{"compound": "lithium hexafluoroaluminate", "space_group": "R3", "method": "a switching path (energies and Berry phases in r²SCAN)", "intrinsic coercive field [MV/cm]": 41.0}
{"compound": "NbLi3Se4", "space_group": "Pmn2_1", "method": "a switching path (energies and Berry phases in r²SCAN+rVV10)", "intrinsic coercive field [MV/cm]": 24.5}
{"compound": "TaDyPb2O6", "space_group": "C2", "method": "a switching path (energies and Berry phases in PBEsol)", "intrinsic coercive field [MV/cm]": 5.7}
{"compound": "wurtzite manganese(II) oxide", "space_group": "P6_3mc", "method": "a switching path (energies and Berry phases in r²SCAN+U)", "intrinsic coercive field [MV/cm]": 18.2}